Computed values

| crystal | symmetry | method | result |
|---|---|---|---|
| LaScO2S | Cmcm | HSE06 hybrid DFT | volume of the unit cell (Z = 4) 344.4 Å³ |
| LiAl₄O₅(OH)₃ | Pm | r2SCAN meta-GGA | unit cell volume 121.9 Å³; number of atoms in the cell 16; volume per atom 7.620 Å³ |
| Na₂PtH₆ | Fm3̄m | PET-OMat-S+D3(BJ) (machine-learned potential) | volume of the conventional unit cell (Z = 4) 361.9 Å³ |
| Tl₂LuF₅ | Cmcm | r2SCAN meta-GGA | unit cell volume 571.8 Å³; number of atoms in the cell 32 |